Simulation summary

CaPd5Au2 in I4/mmm / r²SCAN / heat of formation: -0.37 eV per atom